Simulation summary

Ba2MnCdO4 in P4/mmm | MACE-MPA-0 (machine-learned potential) | conventional cell volume 150.4 Å³ | number of formula units Z 1 | volume per atom 18.80 Å³
Cr3Si-type Zr3Hg | PET-OMAD-S (machine-learned potential) | volume of the unit cell 167.8 Å³ | number of atoms in the cell 8
Ba2PtZnN in P4/mmm | DFT-r2SCAN | volume of the conventional unit cell 131.0 Å³ | number of formula units Z 1
La2Pd2Si in Immm | r2SCAN+SOC | cell volume V 223.0 Å³ | number of atoms in the cell 10
CdAuS2 in Cmmm | DFT-r2SCAN | cell volume V (16 atoms) 322.1 Å³ | volume per atom 20.13 Å³
In4AlPSb4 in Imm2 | DFT-HSE06 | volume of the unit cell (20 atoms) 632.8 Å³
TaW3 in Fm-3m | EAM (force field) | cell volume 260.4 Å³ | number of atoms in the cell 16
Cs2Te in Pnma | DFT-PBEsol | conventional cell volume 605.2 Å³ | number of atoms in the cell 12
CrMoP2 in P-3m1 | DFT-r2SCAN | unit-cell volume (4 atoms) 53.34 Å³
PdCo2B in Cmcm | DFT-PBEsol | unit cell volume 162.1 Å³ | number of atoms in the cell 16
body-centered cubic Ta | LAK | unit cell volume (2 atoms) 38.01 Å³ | volume per atom 19.00 Å³
Ga4Hf3Ge2O16 in C2/m | DFT-r2SCAN | cell volume V (50 atoms) 567.5 Å³
Nb5Ga3 in I4/mcm | rVV10 | unit cell volume 554.2 Å³ | number of formula units Z 4 | volume per atom 17.32 Å³
Mn3CoSi4 in R3 | DFT-r2SCAN | unit-cell volume (hexagonal axes, 24 atoms) 275.8 Å³
CrBiSe2 in R-3m | DFT-PBEsol | unit cell volume (hexagonal axes) 284.0 Å³ | number of formula units Z 3
HfTiZn2 in P4mm | OFR2 | unit cell volume (4 atoms) 65.69 Å³ | volume per atom 16.42 Å³
HfZr2N3 in P-3m1 | DFT-PBE | volume of the unit cell 71.90 Å³ | number of formula units Z 1 | volume per atom 11.98 Å³
ThTe3 in P21/m | HSE06+D3 | volume of the unit cell (Z = 2) 263.7 Å³ | volume per atom 32.96 Å³
γ-TiAl in P4/mmm | DFT-PBEsol | unit cell volume 31.64 Å³ | number of formula units Z 1
AgLi2IrH6 in P-3m1 | DFT-r2SCAN | conventional cell volume 106.1 Å³ | number of formula units Z 1
In4PbTe3 in I4/mcm | DFT (LDA) | conventional cell volume 919.0 Å³ | number of formula units Z 4
RbO2Cl in Cmcm | DFT-PBEsol | unit cell volume 317.4 Å³ | number of formula units Z 4
Cs2TlAlH6 in Fm-3m | PBE0 | unit cell volume 693.2 Å³ | number of formula units Z 4
Hf4AgPd3Cu4 in I4mm | DFT-r2SCAN | volume of the conventional unit cell (Z = 2) 385.9 Å³ | volume per atom 16.08 Å³